Crystal, Symmetry, Functional, Width of the clear window above the lowest plasmon [eV], Width of the hyperbolic range of photon energy [eV], Chroma C*, Lightness L*, Redness a*, Yellowness b*
MgN₅Ta₂Ti₂, "R-3m, No. 166", r2SCAN, 0.00, 0.00, 43, 74, -4, 43
Cu3GaS4, P-43m, r2SCAN, 0.39, 0.00, 19, 29, 17, -9
O₉SnW₃, "P6/mmm, No. 191", r2SCAN, 0.86, 1.23, 29, 67, -8, 28
Sr4TiNb3O12, P4/mmm, r2SCAN, 2.60, 0.00, 67, 32, 66, 6
OSbSr₃, "Pm-3m, No. 221", r2SCAN+rVV10, 0.79, 0.00, 33, 34, 12, -31
N₈Sc₃TaZr₃, "R-3m, No. 166", r2SCAN, 1.00, 0.00, 26, 43, -1, -25